Computed values

At the r²SCAN level, TiCo2Zn (P4/mmm) shows a magnetic moment of 0.00 μB/atom. According to PBEsol+SOC, L12-ordered Fe3Pt (spins up-up-down) has a magnetic moment of 0.87 μB/atom. When Fe3Pt (Cu3Au (L1_2) type, ordered, Pm-3m) is measured, the saturation moment per atom is 2.2 μB (extrapolated to 0 K, magnetization). At the r²SCAN level, Ca3RuO6 (P21/c) shows a magnetic moment of 0.20 μB/atom. At the GGA-PBEsol level, Mn2FeSi3 (Cmmm) shows a magnetic moment of 0.77 μB/atom.